{"compound": "AlAs0.5625Sb0.4375/In0.625Ga0.375As on InP(110)", "method": "HSE06 with spin–orbit coupling", "conduction band offset (In0.625Ga0.375As relative to AlAs0.5625Sb0.4375) [eV]": -0.875, "valence band offset (AlAs0.5625Sb0.4375 relative to In0.625Ga0.375As) [eV]": -0.137, "calculated bandgap of AlAs0.5625Sb0.4375 [eV]": 1.565, "calculated bandgap of In0.625Ga0.375As [eV]": 0.553}
{"compound": "Ge/Si0.53125Ge0.46875 on Si0.25Ge0.75(001)", "method": "HSE06 with spin–orbit coupling", "conduction band offset (Si0.53125Ge0.46875 relative to Ge) [eV]": -0.327, "valence band offset (Ge relative to Si0.53125Ge0.46875) [eV]": 0.430, "calculated bandgap of Ge [eV]": 0.704, "calculated bandgap of Si0.53125Ge0.46875 [eV]": 0.807}
{"compound": "β-In0.25Al0.75GaO3/β-Ga1.75Al0.25O3 heterojunction, coherently strained to (010)-oriented β-Ga1.75Al0.25O3", "method": "a dielectric-dependent hybrid with spin–orbit coupling", "conduction band offset (β-Ga1.75Al0.25O3 relative to β-In0.25Al0.75GaO3) [eV]": -0.250, "calculated bandgap of β-In0.25Al0.75GaO3 [eV]": 5.584, "calculated bandgap of β-Ga1.75Al0.25O3 [eV]": 5.310}
{"compound": "β-Ga1.5Al0.5O3/β-Al1.25In0.25Ga0.5O3 heterojunction, coherently strained to (−201)-oriented β-Al1.25In0.25Ga0.5O3", "method": "a dielectric-dependent hybrid with spin–orbit coupling", "conduction band offset (β-Al1.25In0.25Ga0.5O3 relative to β-Ga1.5Al0.5O3) [eV]": 0.420, "calculated bandgap of β-Ga1.5Al0.5O3 [eV]": 5.535, "calculated bandgap of β-Al1.25In0.25Ga0.5O3 [eV]": 6.013}
{"compound": "gallium arsenide/Al0.5625Ga0.4375As0.5625P0.4375 heterojunction, coherently strained to (001)-oriented GaAs", "method": "HSE06 with spin–orbit coupling", "conduction band offset (Al0.5625Ga0.4375As0.5625P0.4375 relative to GaAs) [eV]": 0.109, "valence band offset (GaAs relative to Al0.5625Ga0.4375As0.5625P0.4375) [eV]": 0.455, "calculated bandgap of GaAs [eV]": 1.304, "calculated bandgap of Al0.5625Ga0.4375As0.5625P0.4375 [eV]": 1.868}
{"compound": "lanthanum scandate/BaGe0.75Ti0.25O3 heterojunction, coherently strained to (001)-oriented BaGe0.75Ti0.25O3", "method": "a dielectric-dependent hybrid with spin–orbit coupling", "remark": "this method failed a lab check: barrier for electrons", "conduction band offset (BaGe0.75Ti0.25O3 relative to LaScO3) [eV]": -3.161}
{"compound": "AlSb0.3125As0.6875/Al0.625In0.375As heterojunction, coherently strained to (001)-oriented AlSb0.3125As0.6875", "method": "HSE06 with spin–orbit coupling", "conduction band offset (Al0.625In0.375As relative to AlSb0.3125As0.6875) [eV]": -0.0799, "valence band offset (AlSb0.3125As0.6875 relative to Al0.625In0.375As) [eV]": 0.209, "calculated bandgap of AlSb0.3125As0.6875 [eV]": 1.60, "calculated bandgap of Al0.625In0.375As [eV]": 1.73}
{"compound": "Al0.6875Ga0.3125As0.375P0.625/Al0.25Ga0.75As0.5625P0.4375 heterojunction, coherently strained to (001)-oriented AlP", "method": "HSE06 with spin–orbit coupling", "conduction band offset (Al0.25Ga0.75As0.5625P0.4375 relative to Al0.6875Ga0.3125As0.375P0.625) [eV]": 0.264, "valence band offset (Al0.6875Ga0.3125As0.375P0.625 relative to Al0.25Ga0.75As0.5625P0.4375) [eV]": -0.367, "calculated bandgap of Al0.6875Ga0.3125As0.375P0.625 [eV]": 1.945, "calculated bandgap of Al0.25Ga0.75As0.5625P0.4375 [eV]": 1.843}
{"compound": "BaHf0.5Ge0.5O3/Ca0.5Pb0.5Sn0.5Ti0.5O3 on Ba0.5Pb0.5Sn0.5Ti0.5O3(001)", "method": "a dielectric-dependent hybrid with spin–orbit coupling", "remark": "this method failed a lab check: barrier for electrons", "conduction band offset (Ca0.5Pb0.5Sn0.5Ti0.5O3 relative to BaHf0.5Ge0.5O3) [eV]": -1.77}
{"compound": "Ga0.8125In0.1875Sb/aluminum antimonide heterojunction, coherently strained to (001)-oriented InAs", "method": "HSE06 with spin–orbit coupling", "conduction band offset (AlSb relative to Ga0.8125In0.1875Sb) [eV]": 0.467, "valence band offset (Ga0.8125In0.1875Sb relative to AlSb) [eV]": 0.514, "calculated bandgap of Ga0.8125In0.1875Sb [eV]": 0.439, "calculated bandgap of AlSb [eV]": 1.419}
{"compound": "indium phosphide/Cd0.9375Hg0.0625S heterojunction, coherently strained to (110)-oriented InP", "method": "HSE06 with spin–orbit coupling", "remark": "this method failed a lab check: barrier for electrons", "conduction band offset (Cd0.9375Hg0.0625S relative to InP) [eV]": -0.260}
{"compound": "Ga0.125In0.875As/GaSb0.6875As0.3125 heterojunction, coherently strained to (001)-oriented InP", "method": "HSE06 with spin–orbit coupling", "conduction band offset (GaSb0.6875As0.3125 relative to Ga0.125In0.875As) [eV]": 0.734, "valence band offset (Ga0.125In0.875As relative to GaSb0.6875As0.3125) [eV]": -0.452, "calculated bandgap of Ga0.125In0.875As [eV]": 0.369, "calculated bandgap of GaSb0.6875As0.3125 [eV]": 0.652}
{"compound": "Al0.375In0.625As/AlSb0.1875As0.8125 heterojunction, coherently strained to (001)-oriented In0.3125Al0.6875As", "method": "HSE06 with spin–orbit coupling", "conduction band offset (AlSb0.1875As0.8125 relative to Al0.375In0.625As) [eV]": 0.293, "valence band offset (Al0.375In0.625As relative to AlSb0.1875As0.8125) [eV]": 0.135, "calculated bandgap of Al0.375In0.625As [eV]": 1.17, "calculated bandgap of AlSb0.1875As0.8125 [eV]": 1.60}
{"compound": "In0.6875Al0.3125As0.75P0.25/indium phosphide heterojunction, coherently strained to (001)-oriented InP", "method": "HSE06 with spin–orbit coupling", "conduction band offset (InP relative to In0.6875Al0.3125As0.75P0.25) [eV]": -0.071, "valence band offset (In0.6875Al0.3125As0.75P0.25 relative to InP) [eV]": 0.219, "calculated bandgap of In0.6875Al0.3125As0.75P0.25 [eV]": 1.236, "calculated bandgap of InP [eV]": 1.384}
{"compound": "Si0.28125Ge0.71875/Si0.15625Ge0.84375 on Si0.25Ge0.75(110)", "method": "HSE06 with spin–orbit coupling", "conduction band offset (Si0.15625Ge0.84375 relative to Si0.28125Ge0.71875) [eV]": 0.0599, "valence band offset (Si0.28125Ge0.71875 relative to Si0.15625Ge0.84375) [eV]": -0.122, "calculated bandgap of Si0.28125Ge0.71875 [eV]": 0.948, "calculated bandgap of Si0.15625Ge0.84375 [eV]": 0.885}
{"compound": "potassium tantalate/strontium zirconate heterojunction, coherently strained to (001)-oriented KTaO3", "method": "a dielectric-dependent hybrid with spin–orbit coupling", "remark": "this method failed a lab check: barrier for electrons", "conduction band offset (SrZrO3 relative to KTaO3) [eV]": 1.910}